Calculated properties

delta-Ni$_{2}$Al$_{3}$ | SevenNet-l3i5 (machine-learned potential) | unit cell volume: 69.03 Å³ | number of formula units Z: 1
cubic Cu$_{2}$TlRbH$_{4}$ [F$\bar{4}$3m, cubic] | PET-OMat-S (machine-learned potential) | unit cell volume (Z = 4): 460.7 Å³
tetragonal ZrHf$_{2}$Ge$_{3}$Sb$_{2}$Te [P4/nmm, tetragonal] | r2SCAN+rVV10 | unit cell volume (18 atoms): 375.7 Å³
monoclinic Hf$_{3}$C$_{2}$N [C2/m, monoclinic] | PBEsol | unit cell volume (24 atoms): 286.4 Å³ | volume per atom: 11.93 Å³
Na2TlHoBr6 [R3] | r2SCAN+rVV10 | unit cell volume (hexagonal axes): 962.4 Å³ | number of atoms in the cell: 30 | volume per atom: 32.08 Å³
tetragonal SnMgY [P4/nmm, tetragonal] | PBE | unit cell volume (6 atoms): 154.5 Å³
GaB2NSb2 [P3m1] | LDA | unit cell volume: 95.44 Å³ | number of atoms in the cell: 6
cubic PtHfSi [F$\bar{4}$3m, cubic] | LDA | unit cell volume: 216.1 Å³ | number of formula units Z: 4
BaBS3 [P21/c] | r2SCAN | unit cell volume (20 atoms): 517.8 Å³
trigonal Sn$_{6}$MgBa$_{2}$ [P$\bar{3}$m1, trigonal] | r2SCAN | unit cell volume: 273.4 Å³ | number of formula units Z: 1 | volume per atom: 30.38 Å³
tetragonal NiRhSc$_{2}$ [P4/mmm, tetragonal] | r2SCAN-L | unit cell volume (4 atoms): 64.99 Å³ | volume per atom: 16.25 Å³
trigonal GaBiTeO$_{6}$ [P312, trigonal] | PET-OMAD-S+D3(BJ) (machine-learned potential) | unit cell volume (9 atoms): 116.0 Å³
cubic Au$_{2}$As [Fm$\bar{3}$m, cubic] | HSE12 | unit cell volume: 239.4 Å³ | number of formula units Z: 4
AgAl6Sn [P4/mmm] | PET-MAD-S 1.6 (machine-learned potential) | unit cell volume: 138.2 Å³ | number of atoms in the cell: 8
triclinic HfC$_{2}$O$_{5}$ [P$\bar{1}$, triclinic] | r2SCAN+rVV10 | unit cell volume: 809.0 Å³ | number of atoms in the cell: 64 | volume per atom: 12.64 Å³
L10 PtFe [P4/mmm, tetragonal] | PBEsol | unit cell volume: 26.97 Å³ | number of formula units Z: 1
orthorhombic Ti$_{2}$ZrHfO$_{8}$ [Pmm2, orthorhombic] | PBEsol | unit cell volume: 123.8 Å³ | number of formula units Z: 1
rhombohedral AgLi$_{3}$KNBr$_{2}$ [R3m, rhombohedral] | PBEsol | unit cell volume (hexagonal axes, Z = 3): 468.3 Å³
monoclinic ordered Al$_{0.125}$In$_{0.25}$Ga$_{0.625}$As$_{0.875}$Sb$_{0.125}$ [Pm, monoclinic] | r2SCAN | unit cell volume: 399.4 Å³ | number of atoms in the cell: 16
trigonal ZrBaP$_{2}$O$_{8}$ [P$\bar{3}$m1, trigonal] | HSE06 | unit cell volume: 182.3 Å³ | number of atoms in the cell: 12 | volume per atom: 15.19 Å³
LaMnO3 [C2/m] | MACE-MPA-0 (machine-learned potential) (remark: not the ground state) | unit cell volume (Z = 4): 253.0 Å³
rhombohedral CuPd [R$\bar{3}$m, rhombohedral] | MACE-MPA-0 (machine-learned potential) | unit cell volume (hexagonal axes, Z = 3): 83.64 Å³
CoBiTe [Pmn21] | PBEsol | unit cell volume (6 atoms): 129.4 Å³
orthorhombic Ga$_{2}$AlP$_{2}$Bi [Imm2, orthorhombic] | PBEsol | unit cell volume (12 atoms): 281.4 Å³
CaYPd4Al2 [P-6m2] | PBEsol | unit cell volume (Z = 1): 148.8 Å³
tetragonal ZnRh$_{8}$ [I4/mmm, tetragonal] | r2SCAN | unit cell volume: 247.9 Å³ | number of formula units Z: 2
orthorhombic Rh$_{2}$USi$_{2}$ [Fmmm, orthorhombic] | r2SCAN | unit cell volume: 328.5 Å³ | number of formula units Z: 4
KBa3Sn2TaO10 [P4/mmm] | r2SCAN | unit cell volume (34 atoms): 503.5 Å³ | volume per atom: 14.81 Å³
FeTe [P63/mmc] | MS-PBEl | unit cell volume: 71.38 Å³ | number of formula units Z: 2
tetragonal Mn$_{2}$BaGeAs [P4/mmm, tetragonal] | r2SCAN | unit cell volume (Z = 2): 227.2 Å³ | volume per atom: 22.72 Å³
tetragonal ordered ZrIn$_{0.5}$Al$_{0.375}$Ga$_{0.125}$ [I4/mmm, tetragonal] | PET-MAD-S 1.6 (machine-learned potential) | unit cell volume (32 atoms): 655.7 Å³
tetragonal AlPt$_{4}$Sc [I4/mmm, tetragonal] | r2SCAN | unit cell volume: 367.4 Å³ | number of atoms in the cell: 24